Formula; Symmetry; Functional; Remark; Result
delafossite AgCoO₂; No. 166; r²SCAN+U; -; "volume of the conventional unit cell (hexagonal axes) 130.8 Å³; number of formula units Z 3"
Ga2Si; C2; r2SCAN; -; volume of the conventional unit cell (Z = 48) 2876 Å³
Sr₆Ga₃O; No. 36; r2SCAN; -; volume of the conventional unit cell (40 atoms) 1397 Å³
TiNiAl2; I4/mmm; r2SCAN; doubtful; volume of the conventional unit cell (8 atoms) 111.5 Å³
Fe₂Co₂Ni; No. 160; MEAM (force field); -; "volume of the conventional unit cell (hexagonal axes) 170.1 Å³; number of atoms in the cell 15"
FeNi₂Co₂Pt₄; No. 8; PBEsol; -; "volume of the conventional unit cell 229.1 Å³; number of formula units Z 2"
Cd₂AsI; No. 160; optB88-vdW; -; "volume of the conventional unit cell (hexagonal axes) 396.7 Å³; number of formula units Z 3"
Sc2FePd; P4/mmm; r2SCAN; -; "volume of the conventional unit cell 65.31 Å³; number of atoms in the cell 4; volume per atom 16.33 Å³"
rhombohedral Ni₃S₂; -; r2SCAN; -; volume of the conventional unit cell (hexagonal axes, Z = 3) 197.0 Å³
VRu; No. 65; HISS; -; volume of the conventional unit cell (8 atoms) 104.7 Å³
Li₂TiCl₆; No. 162; r²SCAN+rVV10; -; volume of the conventional unit cell (9 atoms) 179.1 Å³
Ta₂Co; No. 140; PBE; -; volume of the conventional unit cell (12 atoms) 186.7 Å³